When BiC4N4RbS4 (P2_12_12) is calculated with r²SCAN, the electron Frohlich coupling is 5.58 and the mean longitudinal polar phonon is 24 meV.
We ran r²SCAN on thorium oxytelluride (P4/nmm) and found that its electron Frohlich coupling is 1.18, its electron polaron binding is 42 meV, its electron polaron mass is 0.62 m_e, its hole Frohlich coupling is 1.13, its hole polaron binding is 40 meV and its hole polaron mass is 0.58 m_e.